Task: estimate the HSE06 result for AsFe2O5 in No. 15.
Answer: net magnetic moment μ 0.00 μ_B/atom

Task: estimate the optB88-vdW result for Pt3CuGe6 in R-3m (+3% uniaxial strain along [0001], other dimensions held).
Answer: DOS within ~0.2 eV of EF 0.364 states/eV per atom

Task: estimate the r2SCAN+rVV10 result for CdSeTeZn in No. 9.
Answer: C11 85.0 GPa, C12 30.7 GPa, C13 45.5 GPa, C22 84.9 GPa, C23 45.4 GPa and C33 67.3 GPa

Task: estimate the r2SCAN+rVV10 with HSE06 band edges result for a film of P-4m2 CdZnTe2 (001) [zincblende (100)] on Fm-3m BaO (100).
Answer: valence band lineup (film measured from the substrate) 1.43 eV and conduction band lineup (film measured from the substrate) -0.26 eV